Within HSE, triclinic S3O8 [#1] is found to have a calculated least direct gap of 6.55 eV. Cs3Au3Sb2 [R-3m] was studied in r²SCAN, where its density equals 6.80 g/cm³ and its cohesive energy equals 2.76 eV/atom.